First-principles data

Within hybrid DFT (HSE06), Cs2MgCl4 (space group I4/mmm) is found to have a unit cell volume of 446.7 Å³ and a number of atoms in the cell of 14.

L10 NiAu was studied in PET-OMat-S (machine-learned potential), where its cell volume V (2 atoms) equals 28.50 Å³ and its volume per atom equals 14.25 Å³.

Within DFT-PBEsol, CaCd2La (space group Fm-3m) is found to have a conventional cell volume of 445.8 Å³ and a number of atoms in the cell of 16.

GaSe (space group C2/m) was studied in r²SCAN+D3(BJ), where its unit cell volume (Z = 12) equals 590.8 Å³.

AlVO4 (space group I41/a) was studied in PET-OMAD-S (machine-learned potential), where its conventional cell volume (24 atoms) equals 244.3 Å³ and its volume per atom equals 10.18 Å³.

VWRh6 (space group P-6m2) was studied in DFT (r2SCAN), where its cell volume V (Z = 1) equals 109.9 Å³ and its volume per atom equals 13.74 Å³.

Ru2RhNi (space group P3m1) was studied in PET-OMat-S (machine-learned potential), where its volume of the unit cell (Z = 1) equals 52.95 Å³ and its volume per atom equals 13.24 Å³.

rock salt MgS was studied in MACE-MPA-0+D3(BJ) (machine-learned potential), where its conventional cell volume equals 135.9 Å³, its number of atoms in the cell equals 8 and its volume per atom equals 16.99 Å³.

Rb3TiF8 (space group Cmcm) was studied in DFT (r2SCAN), where its unit cell volume equals 907.2 Å³ and its number of formula units Z equals 4.

CuHg2InS4 (space group I-4) was studied in DFT (r2SCAN), where its volume of the conventional unit cell equals 375.5 Å³ and its number of atoms in the cell equals 16.

SrCo2GeO6 (space group Pnma) was studied in r²SCAN+U, where its conventional cell volume equals 825.6 Å³, its number of formula units Z equals 8 and its volume per atom equals 10.32 Å³.

Within DFT (r2SCAN), CaAl2S4 (space group Fddd) is found to have a cell volume V of 4908 Å³ and a number of atoms in the cell of 224.

Zn2AlNSe2 (space group Cmc21) was studied in hybrid DFT (HSE06), where its volume of the conventional unit cell equals 431.6 Å³ and its number of atoms in the cell equals 24.

Within DFT (r2SCAN), HfIrSn (space group F-43m) is found to have a unit cell volume (Z = 4) of 253.2 Å³ and a volume per atom of 21.10 Å³.

BaTa2O6 (space group C2/m) was studied in MACE-MPA-0 (machine-learned potential), where its volume of the unit cell equals 290.6 Å³ and its number of formula units Z equals 2.

GaBAl2N4 (space group P3m1) was studied in DFT-PBEsol, where its cell volume equals 153.8 Å³ and its number of atoms in the cell equals 16.